Formula & Space group & Case & Functional & Remark & Result \\
\hline
Ca2Au3ZnSi4 & P-4m2 & - & r2SCAN & - & mean ε2 over 800–2500 nm (interband only, no Drude term) 28 \\
NiCrTe$_{4}$ & C2/m, No. 12 & - & r2SCAN+rVV10 & - & Cr quadrupolar coupling constant C$_{Q}$ (absolute value) 4.53 MHz; highest NQR transition frequency for Cr 2.29 MHz \\
Ag$_{8}$Au & I4/mmm, No. 139 & - & r2SCAN & - & density of states at the Fermi level with spin-orbit coupling 0.23 per eV per atom \\
Pt$_{4}$GeTe$_{5}$ & R$\bar{3}$m, No. 166 & - & PET-OMat-S (machine-learned potential) & without LO-TO splitting & top zone-centre optical mode 153 cm-1 \\
SnPAsO$_{6}$ & P312, No. 149 & - & MACE-MPA-0 (machine-learned potential) & - & minimum optical phonon frequency ω$_{min}$ at the Γ point (imaginary modes negative) 32.10 cm-1 \\
MgRh3C & Pm-3m & - & r2SCAN & - & elastic constant C$_{11}$ 405 GPa; elastic constant C$_{12}$ 125 GPa; elastic constant C$_{44}$ 84.4 GPa \\
Ba$_{2}$Y$_{2}$O$_{5}$ & P4/mmm, No. 123 & mobile electrons & HSE06 with spin–orbit coupling & - & maximum PF/τ at 300 K 3.5 ×10¹⁰ W/(m K² s); maximum PF/τ at 600 K 9.6 ×10¹⁰ W/(m K² s); maximum PF/τ at 900 K 18 ×10¹⁰ W/(m K² s) \\
YPd2Ga & P63/mmc & - & r2SCAN & - & real permittivity ε′ at 633 nm -7.2; Im(ε) at 633 nm 9.1 \\
MgHfN$_{2}$ & R$\bar{3}$m, No. 166 & - & r2SCAN & - & theoretical energy band gap 1.58 eV \\
M'-GdTaO$_{4}$(010)/zircon-type HfSiO$_{4}$(110) junction & - & - & r2SCAN+rVV10 & - & work of interfacial separation 1.26 J m⁻²; smallest cross-interface atomic separation 2.05 Å; interfacial dipole energy -0.47 eV \\
YCmS$_{3}$ & Cmcm, No. 63 & - & r2SCAN & - & E above hull 13 meV atom⁻¹; cohesion energy 5.68 eV per atom; mass per unit volume 6.11 g/cm³; total moment μ$_{tot}$ 0.00 μB per formula unit; ΔE$_{f}$ with SOC -2.312 eV per atom \\
Zr$_{4}$IrGa & I422, No. 97 & - & r2SCAN & - & theoretical energy band gap 0.00 eV \\
Rh$_{2}$S$_{3}$ & R$\bar{3}$c, No. 167 & temp. 600 K & r2SCAN & - & a-axis lattice thermal conductivity of a single 100 nm grain 7.2 W/m·K; κ$_{L}$ along b in a single 100 nm grain 7.2 W/m·K; intragranular κ$_{lat}$ along the c axis (grain size 100 nm) 7.6 W/m·K \\
AuInS$_{2}$ & Pccm, No. 49 & - & r2SCAN+rVV10 & - & main component V$_{zz}$ of the EFG tensor at In -7.24 ×10²¹ V/m²; quadrupole asymmetry parameter for indium 0.67; In quadrupolar coupling constant C$_{Q}$ (absolute value) 135 MHz; highest NQR transition frequency for In 21.7 MHz; main component V$_{zz}$ of the EFG tensor at S -4.30 ×10²¹ V/m²; quadrupole asymmetry parameter for sulfur 0.29 \\
Sr$_{2}$PaScSb$_{4}$ & P2/m, No. 10 & - & r2SCAN+rVV10 shifted to the HSE06 gap & - & RI at 589 nm (vibration direction 9° from a) 3.21; index of refraction for b-polarized light (589 nm) 3.50; index of refraction at 589 nm almost perpendicular to the ab-plane 3.36 \\
AgAuS$_{2}$ & C2/m, No. 12 & - & PBEsol & without LO-TO splitting & top zone-centre optical mode 321 cm-1 \\
Al$_{2}$SiO$_{4}$(OH)$_{2}$ & Pnma, No. 62 & - & LAK & - & elastic stiffness coefficient c$_{33}$ 296 GPa; elastic stiffness coefficient c$_{44}$ 119 GPa; elastic stiffness coefficient c$_{66}$ 104 GPa \\
Ag5SeF4 & I4/m & - & r2SCAN & - & magnetization M 0.00 μB/atom \\
Sr$_{3}$WN$_{4}$ & Pmn2$_{1}$, No. 31 & self-localized electron & r2SCAN & no self-trapped carrier was found & polaron self-trapping energy 0.00 eV \\
Cs$_{3}$RbAg$_{2}$F$_{9}$ & P$\bar{3}$m1, No. 164 & - & r2SCAN shifted to the HSE06 gap & - & theoretical absorption onset relative to the band gap 0.05 eV; direct-transition absorption onset at α = 10 × 10⁴ cm⁻¹ 1.13 eV; maximum theoretical PV efficiency for a 0.5-micrometer-thick absorber (direct absorption only) 28.9 % \\
TiGe$_{3}$O$_{8}$ & Immm, No. 71 & - & r2SCAN & - & magnetization M 0.00 μB/atom \\
Li4Ba3P4 & Immm & - & r2SCAN & - & Ba 5p electron count per atom (filled states) 6.0; centroid of the occupied Ba 5p PDOS (E$_{VBM}$ = 0) -13.18 eV; P 3p electron count per atom (filled states) 4.7; centroid of the occupied P 3p PDOS (E$_{VBM}$ = 0) -1.73 eV \\
fcc Rh(111)/cubic LaCd(111) junction & - & - & r2SCAN+rVV10 & - & work of interfacial separation 3.66 J m⁻²; smallest cross-interface atomic separation 2.61 Å; Φ(Rh) − Φ(LaCd) 2.66 eV \\
Sm3MnGaS7 & P63 & - & r2SCAN and HSE06 & - & vibrational frequency with the highest IR intensity 204 cm-1; IR intensity of the most intense mode 1268 km/mol; total infrared intensity 5647 km/mol; maximum polar-mode LO frequency ω$_{LO}$ 398 cm-1 \\
ordered Sr$_{0.5}$Ca$_{0.5}$Cu$_{2}$Si$_{2}$ & Cmmm, No. 65 & - & PBEsol & - & bulk elastic modulus 99 GPa \\
hexagonal Laves phase ZrAl$_{2}$ & - & - & r2SCAN, from the optical spectrum & - & free-carrier plasma energy 2.27 eV \\
Ag2HgAuCl6 & P1 & - & r2SCAN+rVV10 & - & effective electron mass at 9° to the [011] direction 5.3 m0; effective electron mass at 12° to the [01$\bar{1}$] direction 28 m0 \\
gillespite-type SrCrSi$_{4}$O$_{10}$ & - & neutral silicon vacancy defect ($\mathrm{Vac_{Si}}$), at the Si-rich extreme & r2SCAN+U & - & Δμ$_{tot}$ 2.1 μB \\
Sc$_{2}$HfIr & Cmcm, No. 63 & - & r2SCAN & - & C$_{abs}$/V of a small sphere in water (400–700 nm) 18 μm²/μm³; C$_{abs}$/V of a small sphere in water (700–1350 nm) 5.3 μm²/μm³ \\
La2Ni3IrGa4 & P-4m2 & - & r2SCAN & - & ρλ figure of merit along the worst transport axis 29.7 ×10⁻¹⁶ Ω m² \\
Bi$_{2}$WO$_{6}$ & Aea2, No. 41 & under uniaxial strain of -2.25% in the [010] direction, other dimensions fixed & PBEsol & - & minimum optical phonon frequency ω$_{min}$ at the Γ point (imaginary modes negative) -57.31 cm-1; average ε$_{∞}$ 6.460; long-wavelength refractive index n$_{∞}$ averaged over polarisation directions 2.542 \\
Ba$_{3}$MgTe$_{2}$O$_{9}$ & P$\bar{3}$m1, No. 164 & - & r2SCAN & - & DOS at the Fermi level 0.009 per eV per atom \\